Computed values

r²SCAN predicts that ZrTa5NiGe2 (space group Amm2) has a unit cell volume (18 atoms) of 305.1 Å³ and a volume per atom of 16.95 Å³.
r²SCAN+rVV10 predicts that fergusonite SmNbO4 has a unit cell volume of 308.2 Å³ and a number of atoms in the cell of 24.